Calculated properties

* Cd<sub>2</sub>SrSb<sub>2</sub> (space group #164): SevenNet-l3i5 (machine-learned potential) cell volume (Z = 1) 157.8 Å³, volume per atom 31.57 Å³
* Mg<sub>2</sub>RbKAs<sub>2</sub> (space group #99): r2SCAN meta-GGA volume of the conventional unit cell 166.8 Å³, number of atoms in the cell 6, volume per atom 27.80 Å³
* hexagonal MoSi<sub>2</sub>: r2SCAN meta-GGA volume of the unit cell 119.9 Å³, number of formula units Z 3
* WTa<sub>2</sub>N<sub>3</sub> (space group #8): PET-OMAD-S (machine-learned potential) unit-cell volume (Z = 2) 125.5 Å³
* Mo<sub>7</sub>V<sub>3</sub> (space group #12): r2SCAN meta-GGA unit-cell volume (20 atoms) 297.2 Å³
* TcHg<sub>2</sub>TlF<sub>6</sub> (space group #11): r2SCAN+rVV10 unit cell volume (Z = 2) 392.4 Å³
* Ni<sub>2</sub>Co<sub>7</sub>Y<sub>3</sub> (space group #166): SevenNet-0 (machine-learned potential) volume of the unit cell (hexagonal axes) 522.3 Å³, number of formula units Z 3, volume per atom 14.51 Å³
* SrMg2IrZn (space group P4/mmm): r2SCAN meta-GGA unit cell volume 122.1 Å³, number of formula units Z 1
* TiCo2P2 (space group I4/mmm): optPBE-vdW cell volume 123.1 Å³, number of atoms in the cell 10
* Zn<sub>5</sub>CdS<sub>4</sub>Te<sub>2</sub> (space group #156): r2SCAN meta-GGA cell volume V 281.2 Å³, number of atoms in the cell 12, volume per atom 23.43 Å³
* Mo<sub>2</sub>TaTi (space group #44): EAM (force field) unit cell volume (8 atoms) 132.6 Å³
* Y<sub>4</sub>ON<sub>3</sub> (space group #166): r2SCAN meta-GGA cell volume (hexagonal axes, Z = 3) 346.8 Å³
* Pd<sub>4</sub>CaCs<sub>7</sub>I<sub>24</sub> (space group #8): HSEsol cell volume V (72 atoms) 2853 Å³
* HfMoSi (space group P4/nmm): r2SCAN meta-GGA volume of the conventional unit cell 100.2 Å³, number of atoms in the cell 6
* alpha-Al<sub>3</sub>Y: PBE+D3 unit cell volume (8 atoms) 151.6 Å³
* W<sub>3</sub>ZrSi<sub>8</sub> (space group #38): r2SCAN meta-GGA unit cell volume (24 atoms) 352.1 Å³
* Th<sub>2</sub>Bi<sub>2</sub>O<sub>7</sub> (space group #227): r2SCAN meta-GGA conventional cell volume 1385 Å³, number of atoms in the cell 88, volume per atom 15.74 Å³
* Pt<sub>7</sub>Cu<sub>5</sub> (space group #156): GGA-PBEsol unit cell volume (12 atoms) 165.1 Å³
* SrCaTe<sub>2</sub>O<sub>6</sub> (space group #14): r2SCAN meta-GGA unit-cell volume 324.6 Å³, number of atoms in the cell 20
* BaPdNiZn (space group R3m): GGA-PBEsol cell volume (hexagonal axes, Z = 3) 259.1 Å³
* spinel Cr<sub>2</sub>CdS<sub>4</sub>: GGA-PBEsol unit cell volume (56 atoms) 1046 Å³, volume per atom 18.67 Å³
* TaSc<sub>2</sub>CuN<sub>4</sub> (space group #61): r2SCAN meta-GGA cell volume V (64 atoms) 766.7 Å³
* FrK<sub>2</sub>HoP<sub>2</sub>O<sub>8</sub> (space group #164): r2SCAN meta-GGA cell volume (14 atoms) 223.3 Å³
* Sn<sub>2</sub>Ag<sub>2</sub>Li<sub>2</sub>SbAs<sub>3</sub> (space group #42): PET-OMat-S (machine-learned potential) volume of the conventional unit cell (40 atoms) 994.8 Å³
* Cd<sub>2</sub>Tl<sub>2</sub>Te<sub>3</sub> (space group #36): r2SCAN meta-GGA unit-cell volume 986.2 Å³, number of formula units Z 4
* Ag<sub>2</sub>Au<sub>3</sub>Ba<sub>3</sub> (space group #63): GGA-PBEsol cell volume (Z = 4) 891.0 Å³, volume per atom 27.84 Å³
* ThSc<sub>9</sub>N<sub>10</sub> (space group #65): r2SCAN meta-GGA cell volume (Z = 4) 972.8 Å³, volume per atom 12.16 Å³
* CsCl-type AlCo: BLYP unit cell volume 23.82 Å³, number of atoms in the cell 2
* Fe<sub>2</sub>S<sub>3</sub> (space group #167): GGA-PBE volume of the unit cell (hexagonal axes, 30 atoms) 412.8 Å³
* Ga<sub>4</sub>TeSe<sub>2</sub>S (space group #8): r2SCAN+rVV10 unit cell volume 405.2 Å³, number of formula units Z 2, volume per atom 25.33 Å³
* SnGeO4 (space group P21/c): GGA-PBEsol unit cell volume (12 atoms) 118.6 Å³
* WMoNbTaAs<sub>8</sub> (space group #8): GGA-PBEsol unit-cell volume 412.3 Å³, number of atoms in the cell 24